Simulation summary

DFT-r2SCAN predicts that orthorhombic CrS6Y3 in Pnnm has an energy above hull of 6 meV/atom, a cohesive energy of 5.42 eV/atom and a density of 4.23 g/cm³. DFT-r2SCAN gives tetragonal Al2FeS4 in I-42m an energy above hull of 0.0 meV/atom, a cohesive energy of 4.43 eV/atom and a density of 2.70 g/cm³. DFT-r2SCAN gives monoclinic CaN3W in C2/m an energy above hull of 103 meV/atom, a cohesive energy of 5.68 eV/atom, a density of 6.10 g/cm³ and a formation energy with spin-orbit coupling of -0.788 eV/atom. r2SCAN+rVV10 predicts that monoclinic C6H4Cl2O2S in P21/c has an energy above hull of 354 meV/atom, a cohesive energy of 4.66 eV/atom and a density of 1.86 g/cm³.